Calculated properties

Task: estimate the r2SCAN+rVV10 result for CrF6 (No. 148).
Answer: conduction-band effective mass parallel to the ab plane 5.8 m_e and c-axis electron effective mass 12 m_e

Task: estimate the r²SCAN result for baryte (BaO4S).
Answer: electron effective mass along the b axis 0.47 m_e, c-axis electron effective mass 0.53 m_e and effective mass of electrons along the crystallographic a axis 0.53 m_e